Calculations on Ba on Ge's site in diamond-cubic Ge (Fd-3m) with r2SCAN with HSE06 band edges (remark: further charges may be stable) yield a reorganisation energy λ for hole capture by a centre of charge -1 of 0.33 eV, a mean phonon energy ħω for hole capture at q = -1 of 14 meV, a Huang–Rhys factor (lower bound) for hole capture in the -1 charge state of 23.9 and a classical barrier height E_b for nonradiative h⁺ capture at q = -1 of 0.03 eV.

With r2SCAN with HSE06 band edges, we obtain for interstitial C (Cᵢ) in CSi (P3m1) a reorganisation energy λ for hole capture by a centre of charge 0 of 0.41 eV, a photoluminescence peak energy for radiative recombination of a valence-band hole with the defect in charge state 0 of 1.16 eV and a free-to-bound emission linewidth at room temperature (hole capture in charge state 0) of 0.51 eV.

Calculations on Ge-site Al (Al_Ge) in orthorhombic GeSe with DD-RSH-CAM yield a reorganisation energy λ for hole capture by a centre of charge -1 of 0.33 eV, a mean phonon energy ħω for hole capture at q = -1 of 16 meV and a free-to-bound emission linewidth at room temperature (hole capture in charge state -1) of 0.31 eV.